Calculated properties

Q: What does HSE06@PBE give for zincblende Si0.5Sn0.5(110) (12.7 Å film with H-terminated surfaces)?
A: The theoretical minimum direct band gap is 1.519 eV.

Task: estimate the PET-OMat-S (machine-learned potential) result for rhombohedral Mo3Nb2 (space group No. 166) (remark: without LO-TO splitting).
Answer: highest optical phonon frequency at Γ 240 cm-1

Task: estimate the r2SCAN result for orthorhombic Be4ZrHf2H (space group No. 44).
Answer: volume 13.0 Å^3/atom

Task: estimate the r2SCAN+rVV10 result for a sheet of Ge2Sb2Se5 (space group P-3m1) (2 layers).
Answer: cleaving energy 0.31 J m-2

Task: estimate the r2SCAN+rVV10 result for trigonal Ga4Ca3Se4S5 (space group No. 164).
Answer: volumetric mass density 3.78 g cm⁻³ and E_coh per atom 4.18 eV atom⁻¹

Task: estimate the PBE result for orthorhombic Ga3Ir (space group No. 62).
Answer: net magnetization 0.00 μB per atom

Q: What does r2SCAN+rVV10 give for orthorhombic Bi3NaO4Cl2 (space group No. 38)?
A: The volume is 18.1 Å^3/atom.

Task: estimate the r2SCAN result for orthorhombic TlPtCa3 (space group No. 26).
Answer: net magnetization 0.00 μB per atom

Task: estimate the HSE06 result for aluminum arsenide (ε_[111] = +1.5%, uniaxial).
Answer: theoretical electronic band gap 2.08 eV
In the lab, unstrained AlAs (zincblende, F-43m) shows a band gap of 2.15 eV (298 K).

Task: estimate the r2SCAN result for cubic ZnLa (space group No. 221).
Answer: D(E) averaged from about 0.2 eV below to about 0.2 eV above EF 1.005 states/eV per atom and mean magnitude of the group velocity on the Fermi surface 4.067 10⁵ m/s

Q: What does r2SCAN give for orthorhombic Cd2NiLa (space group No. 63)?
A: The theoretical electronic band gap is 0.00 eV.

Q: What does PBEsol+DMFT at 600 K give for cubic manganese orthogermanate (space group No. 227) (double counting: following, kelvin: 600)?
A: The DMFT magnetic-ion character of the band-edge states (lesser of the two edge values, 0 if there is no gap or a broad band defines it) is 0.0 % and the DMFT average long-lived local moment per Mn atom is 4.8 μB.